CsPbTaO4 (P21/m)
functional: r2SCAN+rVV10
conventional cell volume (Z = 2): 289.7 Å³

Sc2InGaN4 (Pmm2)
functional: PET-OMAD-S (machine-learned potential)
conventional cell volume: 88.98 Å³
number of atoms in the cell: 8

Mn2CrSbS6 (Cc)
functional: r2SCAN+rVV10
conventional cell volume: 1627 Å³
number of atoms in the cell: 80

Si3S7 (P1)
functional: r2SCAN+rVV10
conventional cell volume: 1892 Å³
number of atoms in the cell: 80

face-centered cubic copper
functional: SevenNet-l3i5 (machine-learned potential)
conventional cell volume (4 atoms): 47.16 Å³

Cu2SiSe3 (Cc)
functional: B3LYP
conventional cell volume (24 atoms): 533.8 Å³

KRbAl2O4 (I-4)
functional: r2SCAN
conventional cell volume: 239.2 Å³
number of formula units Z: 2

ordered Hf0.5Zr0.5O2 (C2/m)
functional: MACE-MPA-0 (machine-learned potential)
conventional cell volume: 267.9 Å³
number of atoms in the cell: 24

Ca3Al2S6 (R3)
functional: r2SCAN
conventional cell volume (hexagonal axes, 33 atoms): 823.3 Å³

Heusler Pd2TiSn (Fm-3m)
functional: MACE-MPA-0 (a learned potential that was trained on PBE), at its own relaxed structure and not DFT's
conventional cell volume: 271.0 Å³
number of atoms in the cell: 16

GaAlN2 (R-3m)
functional: PBEsol
conventional cell volume (hexagonal axes): 106.2 Å³
number of formula units Z: 3
volume per atom: 8.852 Å³

Zr4ZnC3 (P6_3/mmc)
functional: r2SCAN
conventional cell volume: 242.1 Å³
number of formula units Z: 2
volume per atom: 15.13 Å³

Sr3SSe2 (P-3m1)
functional: rSCAN
conventional cell volume: 178.4 Å³
number of formula units Z: 1

VMoSi (Ima2)
functional: PBEsol
conventional cell volume: 163.2 Å³
number of atoms in the cell: 12

VRh8 (I4/mmm)
functional: PET-OMAD-S (machine-learned potential)
conventional cell volume: 240.3 Å³
number of formula units Z: 2
volume per atom: 13.35 Å³

W4Mo3 (R3m)
functional: PET-OMat-S (machine-learned potential)
conventional cell volume (hexagonal axes, 21 atoms): 336.2 Å³